First-principles data

| Formula | Space group | Case | Theory | Remark | Result |
|---|---|---|---|---|---|
| CuPd9Sn2 | #123 | Ag at the Pd position (AgPd) (site 1 of 4), 1 in 18 | PBEsol | - | N(E) within ~0.4 eV of E_F 0.755 states/eV per atom |
| beta1-trinickel silicide | - | Sb at the Si position (SbSi), 1 in 8 | HSE06 | - | N(E) within ~0.4 eV of E_F 0.302 states/eV per atom |
| La8Sb5Te | #82 | neutral Sb monovacancy (VSb) (site 2 of 2), 28-atom cell | PBEsol | - | N(E) within ~0.4 eV of E_F 1.003 states/eV per atom |
| Pt3S5Se5Sn2 | #156 | at 4 GPa | r²SCAN+D3(BJ) | - | N(E) within ~0.4 eV of E_F 0.109 states/eV per atom |
| MoCuAl | P4/nmm | - | HSE06 | - | N(E) within ~0.4 eV of E_F 0.268 states/eV per atom |
| Ba3Fe2O9Y | #164 | - | vdW-DF-cx | - | N(E) within ~0.4 eV of E_F 0.335 states/eV per atom; spin polarisation of the electronic states near the Fermi level -25.61 %; maximum atom-resolved spin moment 2.319 Bohr magnetons |
| Pb2Rh | #64 | - | optPBE-vdW | - | N(E) within ~0.4 eV of E_F 0.519 states/eV per atom |
| Ni3Cu | Cmmm | neutral Cu vacancy, 32-atom cell | SOGGA | - | N(E) within ~0.4 eV of E_F 1.542 states/eV per atom; spin polarisation of the electronic states near the Fermi level -46.47 %; net spin magnetic moment per cell 11.81 Bohr magnetons; maximum atom-resolved spin moment 0.581 Bohr magnetons |
| In3MgPd3 | #166 | neutral Mg antisite on the In site (MgIn), 28-atom cell | PBEsol | - | N(E) within ~0.4 eV of E_F 0.393 states/eV per atom |
| C3Hf2NTa2 | #47 | neutral Hf monovacancy (VHf) (next to 6 C), 32-atom cell | HSEsol | - | N(E) within ~0.4 eV of E_F 0.163 states/eV per atom |
| NiO4V | #13 | - | WC | - | N(E) within ~0.4 eV of E_F 0.425 states/eV per atom; spin polarisation of the electronic states near the Fermi level 40.18 %; maximum atom-resolved spin moment 0.710 Bohr magnetons |
| L12 Rh3V | - | - | r²SCAN+SOC | - | N(E) within ~0.4 eV of E_F 0.676 states/eV per atom |
| Ru3WO8 | Immm | - | MS-B86bl | - | N(E) within ~0.4 eV of E_F 0.441 states/eV per atom |
| SrRu2GeAs | I4mm | Au substituting for Ru, 1 in 10 | PBEsol | - | N(E) within ~0.4 eV of E_F 0.403 states/eV per atom |
| Co3Si2Zr | #191 | neutral Co antisite on the Zr site (CoZr), 36-atom cell | SOGGA11 | - | N(E) within ~0.4 eV of E_F 0.744 states/eV per atom; spin polarisation of the electronic states near the Fermi level -9.89 %; net spin magnetic moment per cell 1.676 Bohr magnetons; maximum atom-resolved spin moment 1.459 Bohr magnetons |
| Co5Ge3Ni | #193 | at 2 GPa | MS-B86bl | doubtful: the run may have ended in a false, metastable or unconverged electronic or spin state | N(E) within ~0.4 eV of E_F 0.765 states/eV per atom; spin polarisation of the electronic states near the Fermi level -6.90 %; maximum atom-resolved spin moment 1.144 Bohr magnetons |
| HfS8Sn2V | #156 | no spin | OFR2 | - | N(E) within ~0.4 eV of E_F 0.358 states/eV per atom |
| Mo2NiTi3 | #123 | Hf at the Mo position (HfMo), 1 in 8 | HSE06 | - | N(E) within ~0.4 eV of E_F 0.825 states/eV per atom |
| NiAs-type TiSe | P63/mmc | Cd substituting for Ti, 1 in 18 | r²SCAN | - | N(E) within ~0.4 eV of E_F 0.745 states/eV per atom |
| Zr3ScAg4Ga4 | C2/m | - | PBEsol | - | N(E) within ~0.4 eV of E_F 0.662 states/eV per atom; G_H 55.20 GPa; Young's modulus E in the Hill approximation 142.3 GPa; maximum zone-centre phonon frequency ω_max of the modelled cell 241.1 cm^-1; excess enthalpy over a mechanical mixture of P63/mmc ScAgGa and P63/mmc ZrAgGa -1.933 meV atom⁻¹; Hill-averaged Poisson ratio 0.289 |
| Au4Ag | C2/m | - | AM05 | - | N(E) within ~0.4 eV of E_F 0.267 states/eV per atom |
| As3Nb4Rh4Sb | #215 | - | r²SCAN+rVV10 | - | N(E) within ~0.4 eV of E_F 0.909 states/eV per atom |
| Mn3NP | #63 | spins alternating (100) planes | PBEsol | - | N(E) within ~0.4 eV of E_F 0.817 states/eV per atom; maximum atom-resolved spin moment 1.850 Bohr magnetons; energy relative to the FM-initialized state 36.53 meV per Mn atom |
| AsBaFe2P | #42 | - | HISS+SOC | - | N(E) within ~0.4 eV of E_F 0.241 states/eV per atom |
| AsBiCd2Cs2 | #99 | - | HSE06 | - | N(E) within ~0.4 eV of E_F 0.053 states/eV per atom |
| NiSn5Y3 | #157 | In at the Sn position (InSn) (9-fold site), 1 in 15 | r²SCAN | - | N(E) within ~0.4 eV of E_F 0.564 states/eV per atom |
| PtPd3Se8 | C2/m | - | LDA | - | N(E) within ~0.4 eV of E_F 0.389 states/eV per atom |
| GeP8Si5 | #166 | - | r²SCAN | - | N(E) within ~0.4 eV of E_F 0.333 states/eV per atom; maximum zone-centre phonon frequency ω_max of the modelled cell 446.2 cm^-1; excess enthalpy over a mechanical mixture of Fd-3m Ge3P4 and Fd-3m Si3P4 15.61 meV atom⁻¹ |
| As2GaIn3N2 | #38 | Si at the Ga position (SiGa), 1 in 4 | HSE06 | - | N(E) within ~0.4 eV of E_F 0.083 states/eV per atom |
| Mn2PtNi9 | P-3m1 | - | PBEsol | - | N(E) within ~0.4 eV of E_F 1.302 states/eV per atom; spin polarisation of the electronic states near the Fermi level -14.57 %; maximum atom-resolved spin moment 3.213 Bohr magnetons |
| RuSiTi | #62 | -1% uniaxial strain along [010] | r²SCAN+D3(BJ) | doubtful: the average over energy may be far from the value at the Fermi level itself, and can even change the other way | N(E) within ~0.4 eV of E_F 0.458 states/eV per atom |
| molybdenum | #229 | Cd substitutional (CdMo), 1 in 32 | HSE06 | doubtful | N(E) within ~0.4 eV of E_F 0.445 states/eV per atom |